Computed values

LDA gives ZnTe (F-43m) a volume of the unit cell (8 atoms) of 213.5 Å³.